Cs5PTe in P4/mmm, No. 123 by r2SCAN+rVV10 shifted to the HSE06 gap => ordinary-ray index of refraction at a wavelength of 589 nm 3.13, refractive index along the c axis at 589 nm 2.82
scheelite-type praseodymium arsenate by r2SCAN shifted to the HSE06 gap => ordinary-ray index of refraction at a wavelength of 589 nm 1.90, refractive index along the c axis at 589 nm 1.88
BaGa2I4 in C2/m by r2SCAN+rVV10 shifted to the HSE06 gap => index of refraction at 589 nm almost perpendicular to the ab-plane 2.30, refractive index at 589 nm in a direction 4° from the a axis 2.38, b-axis refractive index at 589 nm 2.38
potassium oxopentachlororhenate(V) (K2ReOCl5) in Pnma, No. 62 by r2SCAN+rVV10 shifted to the HSE06 gap => n_a(589 nm) 1.92, b-axis refractive index at 589 nm 1.91, refractive index along the c axis at 589 nm 1.91